Computed values

W(110) bonded to Li₂O(111); r2SCAN+rVV10 (remark: this method failed a lab check: a work of adhesion's change between two substrates); ideal work of separation: 0.64 J/m²; W_adh (upper limit 2 × metal surface energy): 0.64 J/m²; wetting angle θ: 147 degrees